Calculated properties

crystal & space group & case & method & remark & result & measured \\
\hline
In$_{5}$Au & #12 & - & DFT (r2SCAN) & - & interband contribution to ε$_{2}$ at 3 eV 6.0; interband contribution to ε$_{2}$ at 5 eV 2.1 & - \\
half-Heusler MgPdSb & F-43m & - & DFT (r2SCAN) & - & crystal density 6.73 g cm⁻³; energy above the lowest-energy combination of other phases -52 meV/atom; E$_{coh}$ 3.45 eV atom⁻¹; DOS at E$_{F}$ 0.40 per eV per atom & - \\
α-Li$_{2}$O(111)/orthorhombic BiNbO$_{4}$(010) interface & - & - & r2SCAN+rVV10 with HSE06 band edges & - & valence-band offset (film minus the substrate) 0.137 eV; conduction-band offset (film minus the substrate) 2.66 eV & - \\
Fm-3m Ag(111) on F-43m SiC(110) & - & - & r2SCAN+rVV10 with HSE06 band edges & this method failed a lab check: a barrier's change between two metals on one substrate & Schottky barrier Φ$_{n}$ 0.663 eV; Schottky barrier Φ$_{p}$ 1.56 eV & Ag on SiC (6H): Schottky barrier for electrons = 1.1 eV ((000-1) face, n-type, C-face, as-deposited contact), Schottky barrier for holes = 1.15 eV (p-type, photoresponse) \\
Ta5Ru6Pd & Immm & - & DFT (r2SCAN) & - & mean Bader charge on tantalum atoms 1.35 e; mean Bader charge on ruthenium atoms -1.03 e; mean Bader charge on palladium atoms -0.58 e & - \\
CuSr$_{2}$AsP & #59 & - & r2SCAN+rVV10 & - & bandwidth of hyperbolic dispersion 0.60 eV; average interband ε₂ between 800 and 2500 nm 5.6 & - \\
VCuIn$_{2}$S$_{4}$ & #38 & - & DFT (LDA) & - & E$_{f}$ -0.51 eV atom⁻¹ & - \\
cubic LaRu$_{2}$(110)/cubic ZnS(110) & - & - & r2SCAN+rVV10 with HSE06 band edges & this method failed a lab check: a barrier's change between two metals on one substrate & Schottky barrier Φ$_{n}$ 1.45 eV; Schottky barrier Φ$_{p}$ 1.96 eV & - \\
Bi$_{2}$AgTeO$_{8}$ & #12 & - & DFT (r2SCAN) & - & Te 5s orbital occupancy per atom 0.7; normalized first moment of the occupied Te 5s projected density of states about E$_{F}$ -10.55 eV; Te 5p orbital occupancy per atom 1.3; normalized first moment of the occupied Te 5p projected density of states about E$_{F}$ -6.32 eV; O 2p orbital occupancy per atom 5.0; normalized first moment of the occupied O 2p projected density of states about E$_{F}$ -3.48 eV & - \\
NiCo$_{2}$Ge & #139 & - & hybrid DFT (HSE06) & - & calculated electronic band gap 0.00 eV & - \\
ZnCd$_{2}$Se$_{3}$ & #44 & - & HSE06+D3 & - & bulk modulus calculated with the HSE06 hybrid functional 61 GPa; G$_{HSE06}$ 19 GPa; elastic modulus E at the HSE06 level 52 GPa; mean sound velocity v$_{m}$ 2.059 km/s; minimum shear modulus 10.7 GPa & - \\
Bi2Cu2O2TeS & P4mm & - & hybrid DFT (HSE06) & - & calculated E$_{g}$^dir 0.90 eV; calculated fundamental gap including spin–orbit effects 0.28 eV; calculated direct gap E$_{g}$,dir with spin-orbit coupling included 0.41 eV & - \\
Ga$_{4}$NiCdO$_{8}$ & #160 & - & hybrid DFT (HSE06) & - & calculated E$_{g}$^dir 2.52 eV & - \\
Co$_{2}$Hf$_{3}$Sc & #26 & - & DFT (r2SCAN) & - & bare conduction-electron plasma energy E$_{p}$ 2.80 eV; lowest unscreened intraband plasma energy over electric-field directions 2.27 eV; first (lowest) plasmon energy 16.11 eV; solar absorptance at zero transmittance 47 %; T$_{vis}$ of a 10 nm film 22 %; bandwidth of hyperbolic dispersion 0.00 eV & - \\
P4/mmm MnPd(001) on Pnma Sb2Se3(100) & - & - & r2SCAN+rVV10 & - & minimum atom–atom distance between film and substrate 2.43 Å; interface dipole 0.328 eV & - \\
Ni5Ga & Cmmm & - & DFT (r2SCAN) & - & interband contribution to ε$_{2}$ at 0.5 eV 89; interband contribution to ε$_{2}$ at 0.75 eV 69; interband contribution to ε$_{2}$ at 1 eV 52; interband contribution to ε$_{2}$ at 1.25 eV 39; interband contribution to ε$_{2}$ at 1.5 eV 30; interband contribution to ε$_{2}$ at 2 eV 21 & - \\
GaPdLa & #62 & - & DFT (r2SCAN) & - & electron–phonon coupling constant λ 0.59; partial λ of the lowest three phonon branches relative to λ$_{tot}$ 38 %; critical temperature for superconductivity 1.2 K; anisotropic T$_{c}$ 1.2 K; Tc (McMillan) 1.4 K; T$_{c}$^AD 1.4 K & - \\
PdCu3 on InP(110) & - & - & r2SCAN with HSE06 band edges & this method failed its lab check & Schottky barrier Φ$_{n}$ 0.39 eV; Schottky barrier Φ$_{p}$ 0.95 eV & - \\
Rb3LiBr4 & R-3c & - & hybrid DFT (HSE06) & - & calculated electronic band gap 5.32 eV & - \\
Au$_{4}$Ca$_{2}$Sr & #71 & - & DFT (r2SCAN) & - & interband contribution to ε$_{2}$ at 0.5 eV 37; interband contribution to ε$_{2}$ at 0.75 eV 20; interband contribution to ε$_{2}$ at 1 eV 17; interband contribution to ε$_{2}$ at 1.25 eV 15; interband contribution to ε$_{2}$ at 1.5 eV 14; interband contribution to ε$_{2}$ at 2 eV 13 & - \\
AlZr$_{3}$N & #63 & dilute solid solution of cobalt & DFT (r2SCAN) & it replaces Al; with a chemical potential of -1.34 eV for the replaced atom & solution enthalpy referenced to the pure solute element -0.03 eV & - \\
Cu$_{2}$YLaO$_{2}$Se$_{2}$ & #99 & - & DFT (r2SCAN) & - & specific heat at constant volume at 298 K 0.332 J g⁻¹ K⁻¹ & - \\
YSrLi$_{2}$F$_{8}$ & #82 & - & hybrid DFT (HSE06) & - & size of the largest magnetic moment inside any fluorine atomic sphere 0.13 Bohr magnetons & - \\
Mo$_{2}$NdTlO$_{8}$ & #126 & - & DFT (r2SCAN) & - & frequency of the highest phonon mode 939 cm⁻¹; ⟨ω$_{ph}$⟩ 346 cm⁻¹; Debye temperature from the mean lattice vibrational frequency 664 K; largest phonon band gap 386 cm⁻¹; zero-point vibrational energy (ZPVE) 64.3 meV/atom; specific heat at constant volume at 298 K 0.344 J g⁻¹ K⁻¹ & - \\
HfLa$_{2}$MgO$_{6}$ & #146 & - & DFT (r2SCAN) & doubtful & lowest zone-centre optic mode frequency (negative when imaginary) -42.90 cm⁻¹; relative permittivity ε$_{r}$ (electronic contribution, averaged over directions) 4.388; long-wavelength refractive index n$_{∞}$ averaged over polarisation directions 2.095; optical birefringence (extraordinary minus ordinary) -0.095 & - \\
monoclinic Cu$_{2}$SiS$_{3}$ & #9 & at T = 300 K & DFT (r2SCAN) & - & cutoff frequency for 50% of the phonon heat transport 37 cm⁻¹; cutoff frequency for 90% of the phonon heat transport 62 cm⁻¹ & - \\
Ta2Ru5AlB2 & P4/mbm & - & DFT (r2SCAN) & - & B$_{0}$ 286 GPa & - \\
NpSr$_{2}$KO$_{5}$ & #71 & - & r2SCAN+U & - & K 3p orbital occupancy per atom 6.0; DOS-weighted average of E − E$_{VBM}$ over occupied K 3p states -14.25 eV; Np 6d orbital occupancy per atom 1.6; DOS-weighted average of E − E$_{VBM}$ over occupied Np 6d states -3.97 eV; Np 5f orbital occupancy per atom 3.6; DOS-weighted average of E − E$_{VBM}$ over occupied Np 5f states -1.66 eV & - \\
antifluorite K$_{2}$S(110)/orthorhombic Ca$_{2}$Si(011) junction & - & - & r2SCAN+rVV10 & - & work of separation W$_{sep}$ 0.872 J m⁻²; minimum atom–atom distance between film and substrate 2.84 Å; interface dipole -1.08 eV & - \\
elpasolite TbNaCs$_{2}$Cl$_{6}$ & - & hole-type charge carriers & hybrid DFT (HSE06) & - & S (900 K, doping 1e+18 cm⁻³) 838 uV/K; S (900 K, doping 1e+19 cm⁻³) 640 uV/K; S (900 K, doping 1e+20 cm⁻³) 441 uV/K; S (900 K, doping 1e+21 cm⁻³) 244 uV/K & - \\
TiSc$_{2}$N$_{3}$ & #164 & - & DFT (r2SCAN) & - & B$_{0}$ 240 GPa & - \\
C$_{4}$H$_{6}$ClLiN$_{2}$ & #29 & hole-type charge carriers & HSE06+SOC & - & S (300 K, doping 1e+18 cm⁻³) 712 uV/K; S (300 K, doping 1e+19 cm⁻³) 513 uV/K; S (300 K, doping 1e+20 cm⁻³) 314 uV/K; S (300 K, doping 1e+21 cm⁻³) 107 uV/K & - \\